Calculated properties

compound, symmetry, functional, result
K2NaAsI6, #146, r²SCAN+rVV10, ⟨V_Bader⟩(K) 24.7 Å³; ⟨V_Bader⟩(Na) 9.9 Å³; ⟨V_Bader⟩(As) 18.2 Å³; ⟨V_Bader⟩(I) 52.1 Å³
K2ZnSiSe4, #70, r²SCAN+rVV10, ⟨V_Bader⟩(K) 22.7 Å³; ⟨V_Bader⟩(Zn) 14.8 Å³; ⟨V_Bader⟩(Si) 8.1 Å³; ⟨V_Bader⟩(Se) 39.2 Å³